First-principles data

LaTc2Si2B (space group No. 123)
functional: r2SCAN
absolute value of the nuclear quadrupole coupling constant of technetium: 29.0 MHz
maximum technetium nuclear quadrupole resonance (NQR) frequency: 4.55 MHz
principal EFG component Vzz at the Si site: 2.52 ×10²¹ V/m²
Si quadrupolar asymmetry parameter ηQ: 0.00
principal EFG component Vzz at the B site: 1.48 ×10²¹ V/m²
B quadrupolar asymmetry parameter ηQ: 0.00

thenardite (sodium sulphate)
functional: r2SCAN
absolute value of the nuclear quadrupole coupling constant of sulfur: 0.577 MHz
maximum sulfur nuclear quadrupole resonance (NQR) frequency: 0.295 MHz
principal EFG component Vzz at the O site: 13.5 ×10²¹ V/m²
O quadrupolar asymmetry parameter ηQ: 0.10
absolute value of the nuclear quadrupole coupling constant of oxygen: 8.38 MHz
maximum oxygen nuclear quadrupole resonance (NQR) frequency: 2.51 MHz

Mg2Rh5InB2 (space group P4/mbm)
functional: r2SCAN
absolute value of the nuclear quadrupole coupling constant of indium: 74.5 MHz
maximum indium nuclear quadrupole resonance (NQR) frequency: 12.4 MHz
principal EFG component Vzz at the B site: 0.43 ×10²¹ V/m²
B quadrupolar asymmetry parameter ηQ: 0.08
absolute value of the nuclear quadrupole coupling constant of boron: 0.421 MHz
maximum boron nuclear quadrupole resonance (NQR) frequency: 0.211 MHz

Y3FeGa3Ge2 (space group No. 189)
functional: r2SCAN
absolute value of the nuclear quadrupole coupling constant of gallium: 39.2 MHz
maximum gallium nuclear quadrupole resonance (NQR) frequency: 19.6 MHz
principal EFG component Vzz at the Ge site: -9.92 ×10²¹ V/m²
Ge quadrupolar asymmetry parameter ηQ: 0.00
absolute value of the nuclear quadrupole coupling constant of germanium: 47.0 MHz
maximum germanium nuclear quadrupole resonance (NQR) frequency: 7.84 MHz

Ca2In6Sn (space group No. 164)
functional: r2SCAN
absolute value of the nuclear quadrupole coupling constant of indium: 117 MHz
maximum indium nuclear quadrupole resonance (NQR) frequency: 18.8 MHz
principal EFG component Vzz at the Sn site: -5.93 ×10²¹ V/m²
Sn quadrupolar asymmetry parameter ηQ: 0.00

RbCuAsCl6 (space group No. 5)
functional: r2SCAN+U+rVV10
absolute value of the nuclear quadrupole coupling constant of copper: 91.3 MHz
maximum copper nuclear quadrupole resonance (NQR) frequency: 46.3 MHz
principal EFG component Vzz at the As site: -3.98 ×10²¹ V/m²
As quadrupolar asymmetry parameter ηQ: 0.34
absolute value of the nuclear quadrupole coupling constant of arsenic: 29.9 MHz
maximum arsenic nuclear quadrupole resonance (NQR) frequency: 15.3 MHz

Nb3SIBr3Cl3 (space group No. 156)
functional: r2SCAN+rVV10
absolute value of the nuclear quadrupole coupling constant of sulfur: 3.68 MHz
maximum sulfur nuclear quadrupole resonance (NQR) frequency: 1.84 MHz
principal EFG component Vzz at the I site: -4.93 ×10²¹ V/m²
I quadrupolar asymmetry parameter ηQ: 0.00
absolute value of the nuclear quadrupole coupling constant of iodine: 82.0 MHz
maximum iodine nuclear quadrupole resonance (NQR) frequency: 24.6 MHz

Ba3SrIn (space group No. 12)
functional: r2SCAN
absolute value of the nuclear quadrupole coupling constant of indium: 81.9 MHz
maximum indium nuclear quadrupole resonance (NQR) frequency: 13.4 MHz